crystal; symmetry; functional; remark; result
RbKNb2O6; Amm2; SevenNet-l3i5 (machine-learned potential); -; "volume of the unit cell 281.2 Å³; number of formula units Z 2; volume per atom 14.06 Å³"
K₂GaO₂F; P3̄m1, no. 164; r²SCAN; -; "unit cell volume 80.62 Å³; number of atoms in the cell 6"
Ba2LaTaO6; R-3; PBEsol; -; "cell volume V (hexagonal axes) 475.8 Å³; number of formula units Z 3"
AlBSb2; Pmma; LDA; doubtful: it relaxed to a cell whose proportions differ from the given one's by over 8%; "cell volume V 179.7 Å³; number of formula units Z 2; volume per atom 22.47 Å³"
TiCrN; P3m1, no. 156; PET-OMat-S (machine-learned potential); -; "unit-cell volume (3 atoms) 32.83 Å³; volume per atom 10.94 Å³"
KLaSn₂O₆; P4/mmm, no. 123; LDA; -; "cell volume 130.5 Å³; number of formula units Z 1"
Si₂CGe; Pmm2, no. 25; PBE; -; "cell volume 63.26 Å³; number of atoms in the cell 4; volume per atom 15.82 Å³"
Mg₃GaN; Pm3̄m, no. 221; SevenNet-l3i5 (machine-learned potential); -; "unit cell volume 78.25 Å³; number of atoms in the cell 5; volume per atom 15.65 Å³"
HfTiSnO₆; P312, no. 149; PBEsol; -; "unit cell volume 102.8 Å³; number of atoms in the cell 9"
ZrS2; Fd-3m; LDA; -; "conventional cell volume (48 atoms) 1055 Å³; volume per atom 21.98 Å³"
AuBiTe₃; Cmc2₁, no. 36; PBEsol; -; "cell volume V 672.7 Å³; number of formula units Z 4"
AlTa₁₁N₁₂; R32, no. 155; r²SCAN; -; volume of the conventional unit cell (hexagonal axes, Z = 3) 768.2 Å³
SrLuAgSe₃; Cmcm, no. 63; r2SCAN+D3(BJ)-ATM; -; "volume of the conventional unit cell 592.1 Å³; number of formula units Z 4"
Au₄Cu; I4/mmm, no. 139; MACE-MPA-0 (machine-learned potential); -; conventional cell volume (10 atoms) 169.0 Å³
NaGeBr3; R-3; r²SCAN; -; cell volume (hexagonal axes, 30 atoms) 968.1 Å³
Ca₂ZrPbO₆; P4/mmm, no. 123; SevenNet-l3i5 (machine-learned potential); -; "volume of the unit cell 148.3 Å³; number of formula units Z 1; volume per atom 14.83 Å³"
GaAl2As3; I-4m2; PBEsol; -; "unit cell volume 274.4 Å³; number of atoms in the cell 12"
CaV₂O₅; Cmcm, no. 63; r2SCAN+U; -; unit cell volume (32 atoms) 461.1 Å³
Na₂LiBiBr₆; R3, no. 146; r2SCAN+rVV10; -; volume of the unit cell (hexagonal axes, 30 atoms) 897.6 Å³
La₈O₈STe₃; P4/mmm, no. 123; MACE-MPA-0 (machine-learned potential); -; conventional cell volume (Z = 1) 431.2 Å³
TaWS2Se2; C2/m; PBE+D3(BJ); -; unit cell volume (Z = 2) 230.6 Å³
Mg₃NSb; Pm3̄m, no. 221; GAM; -; "conventional cell volume (5 atoms) 85.17 Å³; volume per atom 17.03 Å³"
NaAuS; P6₃/mmc, no. 194; LDA; -; unit cell volume (6 atoms) 117.9 Å³
AgHg₂ScSe₄; I4̄2m, no. 121; SOGGA; -; unit cell volume (Z = 2) 439.5 Å³
SrB₆O₁₀; P3₁, no. 144; r2SCAN+rVV10; -; "unit cell volume 603.8 Å³; number of formula units Z 3; volume per atom 11.84 Å³"
Hf₂GaC; R3m, no. 160; LDA; -; cell volume (hexagonal axes, 12 atoms) 186.7 Å³
Rb₃AuSn₄; Pmmn, no. 59; HSEsol; -; "cell volume V (Z = 2) 612.2 Å³; volume per atom 38.26 Å³"
HgZn₅O₆; P31m, no. 157; r2SCAN+rVV10; -; "cell volume 149.9 Å³; number of atoms in the cell 12"
HgZnSSe; P6₃mc, no. 186; vdW-DF-C09; -; "unit cell volume 195.5 Å³; number of atoms in the cell 8"
C₁₂H₁₂MnN₁₀O₂; P2₁/c, no. 14; r2SCAN+rVV10; -; "cell volume (Z = 2) 732.6 Å³; volume per atom 9.900 Å³"
SO₃; P2₁/c, no. 14; r2SCAN+D3(BJ); -; "cell volume V 207.5 Å³; number of atoms in the cell 16; volume per atom 12.97 Å³"
ZrTiNb2N4; P3m1; PBEsol; -; "unit cell volume 83.84 Å³; number of formula units Z 1; volume per atom 10.48 Å³"